Computed values

r2SCAN meta-GGA gives Ba6ZnAl (I4/mmm) a mean Bader basin volume V_Bader of Ba of 50.9 Å^3, a mean Bader basin volume V_Bader of Zn of 44.7 Å^3 and a mean Bader basin volume V_Bader of Al of 51.6 Å^3.
r2SCAN meta-GGA gives Ta6CN (P-31c) a mean Bader basin volume V_Bader of Ta of 16.5 Å^3, a mean Bader basin volume V_Bader of C of 10.8 Å^3 and a mean Bader basin volume V_Bader of N of 9.6 Å^3.
r2SCAN+rVV10 gives RbBCl3 (Pnnm) a mean Bader basin volume V_Bader of Rb of 26.8 Å^3, a mean Bader basin volume V_Bader of B of 4.4 Å^3 and a mean Bader basin volume V_Bader of Cl of 29.8 Å^3.
r2SCAN meta-GGA predicts that Ti8CN2 (C2/m) has a mean Bader basin volume V_Bader of Ti of 14.0 Å^3, a mean Bader basin volume V_Bader of C of 14.7 Å^3 and a mean Bader basin volume V_Bader of N of 11.7 Å^3.
r2SCAN+U+rVV10 gives TlCu3Br8 (Pm) a mean Bader basin volume V_Bader of Tl of 19.5 Å^3, a mean Bader basin volume V_Bader of Cu of 13.9 Å^3 and a mean Bader basin volume V_Bader of Br of 32.7 Å^3.
r2SCAN meta-GGA gives Y4Pd2Zn5 (P2/m) a mean Bader basin volume V_Bader of Y of 16.7 Å^3, a mean Bader basin volume V_Bader of Pd of 24.0 Å^3 and a mean Bader basin volume V_Bader of Zn of 23.4 Å^3.
r2SCAN meta-GGA gives La2Rh3AuSb4 (P-4m2) a mean Bader basin volume V_Bader of La of 22.9 Å^3, a mean Bader basin volume V_Bader of Rh of 21.2 Å^3, a mean Bader basin volume V_Bader of Au of 23.3 Å^3 and a mean Bader basin volume V_Bader of Sb of 22.9 Å^3.
r2SCAN meta-GGA gives Sr7Ru4O19 (C2/m) a mean Bader basin volume V_Bader of Sr of 15.7 Å^3, a mean Bader basin volume V_Bader of Ru of 9.2 Å^3 and a mean Bader basin volume V_Bader of O of 12.6 Å^3.
r2SCAN+U gives BaLa2Cr2TiO9 (Cmmm) a mean Bader basin volume V_Bader of Ba of 20.1 Å^3, a mean Bader basin volume V_Bader of La of 17.6 Å^3, a mean Bader basin volume V_Bader of Cr of 7.2 Å^3, a mean Bader basin volume V_Bader of Ti of 6.6 Å^3 and a mean Bader basin volume V_Bader of O of 11.6 Å^3.
r2SCAN+rVV10 gives C18H13NO2 (P-1) a mean Bader basin volume V_Bader of C of 10.0 Å^3, a mean Bader basin volume V_Bader of H of 6.5 Å^3, a mean Bader basin volume V_Bader of O of 19.1 Å^3 and a mean Bader basin volume V_Bader of N of 11.2 Å^3.
r2SCAN+rVV10 gives Ba3Ag3InTe6 (Cmc21) a mean Bader basin volume V_Bader of Ag of 20.8 Å^3, a mean Bader basin volume V_Bader of Ba of 28.5 Å^3, a mean Bader basin volume V_Bader of In of 23.7 Å^3 and a mean Bader basin volume V_Bader of Te of 42.8 Å^3.
r2SCAN+rVV10 gives DySb (Pm-3m) a mean Bader basin volume V_Bader of Dy of 18.6 Å^3 and a mean Bader basin volume V_Bader of Sb of 34.8 Å^3.
r2SCAN meta-GGA predicts that KY2NbO6 (C2/m) has a mean Bader basin volume V_Bader of K of 16.8 Å^3, a mean Bader basin volume V_Bader of Y of 12.5 Å^3, a mean Bader basin volume V_Bader of Nb of 10.2 Å^3 and a mean Bader basin volume V_Bader of O of 14.5 Å^3.
r2SCAN+rVV10 predicts that C17H11N3O3 (P21) has a mean Bader basin volume V_Bader of C of 9.4 Å^3, a mean Bader basin volume V_Bader of H of 5.6 Å^3, a mean Bader basin volume V_Bader of O of 16.4 Å^3 and a mean Bader basin volume V_Bader of N of 14.2 Å^3.
r2SCAN+rVV10 predicts that LaAuSb2 (I4/mmm) has a mean Bader basin volume V_Bader of La of 22.4 Å^3, a mean Bader basin volume V_Bader of Au of 22.4 Å^3 and a mean Bader basin volume V_Bader of Sb of 29.7 Å^3.
r2SCAN meta-GGA gives SrIr3Cu2 (P6/mmm) a mean Bader basin volume V_Bader of Sr of 16.3 Å^3, a mean Bader basin volume V_Bader of Ir of 20.1 Å^3 and a mean Bader basin volume V_Bader of Cu of 12.0 Å^3.
r2SCAN meta-GGA predicts that Cu6Au3Zn (P21/m) has a mean Bader basin volume V_Bader of Cu of 11.4 Å^3, a mean Bader basin volume V_Bader of Au of 18.3 Å^3 and a mean Bader basin volume V_Bader of Zn of 12.0 Å^3.
r2SCAN meta-GGA predicts that YRu4P3 (P4/mmm) has a mean Bader basin volume V_Bader of Y of 14.1 Å^3, a mean Bader basin volume V_Bader of Ru of 15.8 Å^3 and a mean Bader basin volume V_Bader of P of 14.3 Å^3.
r2SCAN meta-GGA gives LaPtZn (P-62m) a mean Bader basin volume V_Bader of La of 21.3 Å^3, a mean Bader basin volume V_Bader of Pt of 26.9 Å^3 and a mean Bader basin volume V_Bader of Zn of 17.0 Å^3.
r2SCAN meta-GGA gives Pt5Cu2Au (Pbam) a mean Bader basin volume V_Bader of Pt of 16.2 Å^3, a mean Bader basin volume V_Bader of Cu of 10.1 Å^3 and a mean Bader basin volume V_Bader of Au of 16.3 Å^3.
r2SCAN meta-GGA predicts that Ni3Pt12Al (P4/mmm) has a mean Bader basin volume V_Bader of Ni of 9.9 Å^3, a mean Bader basin volume V_Bader of Pt of 16.3 Å^3 and a mean Bader basin volume V_Bader of Al of 4.9 Å^3.